First-principles data

compound, space group, case, theory, remark, result, lab value
ZnTi(BO3)2, P21/c, "nitrogen atom occupying an oxygen lattice site, 4e site at (0.48, 0.54, 0.76), most favorable growth conditions for the defect", r2SCAN with HSE06 band edges, -, defect formation energy at the valence band maximum (q = +1) 1.51 eV; defect formation energy at the valence band maximum (q = 0) 2.80 eV; defect formation energy at the valence band maximum (q = -1) 4.86 eV, -
ordered Sb2S0.5Te2.5, C2/m, -, rVV10, -, bulk modulus B0 35 GPa, -
SrMgZn2In2, P-3m1, -, r²SCAN, -, imaginary dielectric function ε2 (interband only) at 0.5 eV 46; imaginary dielectric function ε2 (interband only) at 0.75 eV 29; imaginary dielectric function ε2 (interband only) at 1 eV 20; imaginary dielectric function ε2 (interband only) at 1.25 eV 17; imaginary dielectric function ε2 (interband only) at 1.5 eV 41; imaginary dielectric function ε2 (interband only) at 2 eV 30, -
rhombohedral perovskite LaAlO3, -, pair made of the hydrogen interstitial and a fluorine atom occupying an oxygen lattice site, r²SCAN, -, E_bind (energy released on pairing) for (F_O–H_i)^{••} from F_O^{•} + H_i^{•} -0.07 eV, -
K2NiF4-type K2CoF4(001) slab, -, 13.0 Å slab, r²SCAN, -, specific surface energy 0.23 J m-2, -
Ba2ScGaO5, Imma, electrons, r2SCAN+SOC, -, max. power factor/τ (T = 300 K) 3.4 ×10¹⁰ W/(m K² s); max. power factor/τ (T = 600 K) 9.3 ×10¹⁰ W/(m K² s); max. power factor/τ (T = 900 K) 16 ×10¹⁰ W/(m K² s), -
Hf(BH4)4, P-43m, -, r2SCAN+rVV10, -, closest B–H contact distance 1.19 Å; closest Hf–H contact distance 2.12 Å, -
ordered CaGa0.5Al3.5, P4mm, -, r²SCAN, -, D(EF) 0.30 per eV per atom, -
G-phase Zr6Co16Ge7, -, -, r²SCAN, -, volume scaling exponent of the magnetic moment 2.06; hydrostatic bulk modulus 174 GPa, -
Y2VO4(PO4), I-4m2, calculated at 600 K, r²SCAN, -, κ_lat 4.5 W/m·K; lattice contribution to thermal conductivity in the isotopically pure limit 4.5 W/m·K; lattice thermal conductivity κL for 100 nm grains 3.7 W/m·K; lattice thermal diffusivity 1.6 mm²/s; volumetric specific heat at constant volume 2.90 MJ/(m³ K); mode-heat-capacity-weighted average anharmonic linewidth as a percentage of frequency 2.9, -
orthorhombic CaHfO3, Pnma, -, r²SCAN, -, absolute value of the nuclear quadrupole coupling constant of hafnium 427 MHz; max. NQR freq. (Hf) 88.8 MHz, -
Ti4VB6, Cmmm, -, r²SCAN, -, occupation n_3d per Ti atom 2.9; centre of gravity of the occupied Ti 3d states with respect to the Fermi energy -1.81 eV; occupation n_3d per V atom 3.8; centre of gravity of the occupied V 3d states with respect to the Fermi energy -2.66 eV; occupation n_2p per B atom 2.6; centre of gravity of the occupied B 2p states with respect to the Fermi energy -4.12 eV, -
Li2AgVCl6, R3, -, r2SCAN+U, -, formation energy per atom -1.53 eV/atom, -
ErGa2 on AlGaN2(10-10), -, -, r2SCAN with HSE06 band edges, this method failed its lab check; 4f levels left out, Ec − EF at the interface 1.47 eV; EF − Ev at the interface 2.71 eV, -
TiNi10B3, Fm-3m, -, r²SCAN, -, average volume per atom 9.9 Å3/atom, -
Dy3NiAl3Ge2(10-10) slab, P-62m, treated as non-magnetic, r²SCAN, -, work function 3.07 eV, -
Na2PbI4, Cmmm, -, HSE, -, computed direct gap Eg^dir 3.74 eV; computed electronic band gap Eg with SOC included 2.92 eV; computed min. direct gap (incl. SOC) 3.04 eV, -
SnSe2, R-3m, "(10-17) surface, ending in Se over Sn", r2SCAN+rVV10, -, specific surface energy 0.34 J m-2, -
"V5Si3/Si(110) interface, with Pd segregation", -, -, r2SCAN with HSE06 band edges, this method failed its lab check, Ec − EF at the interface 0.69 eV; EF − Ev at the interface 0.43 eV, -
RhCuSn4, I41/amd, -, r²SCAN, -, average Bader volume per Rh atom 20.9 Å3; average Bader volume per Cu atom 15.7 Å3; average Bader volume per Sn atom 23.1 Å3, -
InPaO4(112) slab, I41/amd, -, r²SCAN, -, valence band maximum below the vacuum level 6.77 eV, -
BiAtCl2, C2/m, -, r2SCAN shifted to the HSE06 gap+SOC, -, computed excess of the optical onset over the energy gap 0.14 eV; direct-transition absorption onset at α = 10 × 10⁴ cm⁻¹ 2.12 eV; coefficient of direct absorption for 589 nm light 9.1 per μm; η_max of an ideal 0.5 μm thick solar cell (direct transitions only) 24.3 %, -
Fe2In2O7, Fd-3m, -, r2SCAN+U, -, "phonon band center 310 1/cm; Debye temperature from the first moment of the phonon density of states 595 K; maximum phonon gap 0 1/cm; phonon zero-point energy EZP 57.6 meV atom⁻¹; constant-volume specific heat (Cv, 298 K) 0.490 J g⁻¹ K⁻¹", -
C13H16O2, P21, -, r2SCAN+rVV10, -, "m*_DOS (electrons) 8.0 m_0; electron effective density of states (Nc) at room temperature 5.7e+20 cm^-3; energy of the next conduction band above the lowest one 0.00 eV; hole eff. mass 6.3 m_0; m*_DOS,h 7.6 m_0; hole effective density of states (Nv) at room temperature 5.3e+20 cm^-3", -
B4 MgSe, -, -, r2SCAN's bands fitted to HSE06's (with spin-orbit coupling), -, Eg of the adopted band structure in HSE06 with spin-orbit interaction 3.49 eV, -
Pd7Cu, Fm-3m, -, HSE, -, lowest Γ-point phonon frequency excluding acoustic modes (imaginary reported as negative) 99.53 1/cm, -
NaAgGeBr4, Imma, -, r2SCAN+SOC, -, valence-band spin splitting Δv 0.00 meV; α (VB spin splitting) 0.00 eV Å; conduction-band spin splitting Δc 0.00 meV; conduction-band spin-splitting coefficient α 0.00 eV Å, -
In3BN2P2, P3m1, -, HSE, -, lowest Γ-point phonon frequency excluding acoustic modes (imaginary reported as negative) 39.88 1/cm, -
SrTaF7, P21/m, -, r²SCAN, -, main component Vzz of the EFG tensor at Sr 1.41 ×10²¹ V/m²; quadrupole asymmetry parameter for strontium 0.97; absolute value of the nuclear quadrupole coupling constant of strontium 10.4 MHz; max. NQR freq. (Sr) 1.59 MHz; main component Vzz of the EFG tensor at Ta -8.40 ×10²¹ V/m²; quadrupole asymmetry parameter for tantalum 0.27, -
Y3Ga5O12 garnet, -, at the r²SCAN equilibrium geometry, LC-ωPBE, -, computed band gap 10.82 eV, "band gap 6.6 eV (garnet, 298 K)"
CoCl2·6H2O, C2/m, -, r2SCAN+U+rVV10, -, average volume per atom 9.2 Å3/atom, -
K3Mo2O7Br, P63/mmc, -, r²SCAN, without LO-TO splitting, top zone-centre optical mode 975 1/cm, -